Calculated properties

crystal; space group; case; functional; electronic specific heat coefficient [mJ/(mol K²)]; expt.
ZrW3CrN5; R3m; using the ZrNb3CrN5 cell parameters; PBEsol+DMFT; 7.03; -
WPd3Cu2; P4/mmm; -; PBEsol+DMFT; 9.132; -
V3Ta2TiC6; P4mm; -; PBEsol+DMFT; 16.69; -
TiTa2NiAl8; Pmm2; -; PBEsol+DMFT; 12.71; -
HfTiMoPd; P4mm; -; PBEsol+DMFT; 7.104; -
PdNiSn2; P-3m1; (10-10) face, 3.5 Å thick; PBEsol+DMFT; 8.628; -
Y4Co3Ga; Pmm2; -; PBEsol+DMFT; 33.496; -
Y2RuNi; P4/mmm; -; PBEsol+DMFT; 4.252; -
Co2Ni; I4/mmm; (100) face, 6.1 Å thick; PBEsol+DMFT; 88.71; -
D022 VPt3; -; under biaxial strain of -1.2% in the (001) plane; PBEsol+DMFT; 17.136; -
LiPd2Sn; Fm-3m; on the lattice of ZrPd2Sn; PBEsol+DMFT; 3.724; -
TiMo4; R-3m; -; PBEsol+DMFT; 6.565; -
fcc cobalt (Co); -; -; PBEsol+DMFT; 11.11; Co (P63/mmc): Sommerfeld coefficient = 4.5 mJ/(mol K²)
NbW6Al; P4/mmm; under biaxial strain of +2.4% in the (001) plane; PBEsol+DMFT; 15.520; -
Co2B (dicobalt boride); Pnma; -; PBEsol+DMFT; 18.291; Co2B (I4/mcm): Sommerfeld coefficient = 13.401 mJ/(mol K²)
TaNb3Co8Al4; Pm-3m; -; PBEsol+DMFT; 92.85; -
Fe2AgS3; P21/c; -; PBEsol+DMFT; 13.614; -
TaRh2Al; P4/mmm; -3% [110] uniaxial strain; PBEsol+DMFT; 4.556; -
Co5Cu2; C2/m; -; PBEsol+DMFT; 124.18; -
ZrNbFe2P2; Pmn21; -; PBEsol+DMFT; 9.510; -
VP4 (vanadium tetraphosphide); C2/m; (001) face, 19.5 Å thick; PBEsol+DMFT; 6.450; -
CoPt5; P4/mmm; -; PBEsol+DMFT; 64.68; -
ZrNiGa; P-62m; -; PBEsol+DMFT; 2.601; -
BaRh2Cd; R-3m; -; PBEsol+DMFT; 5.492; -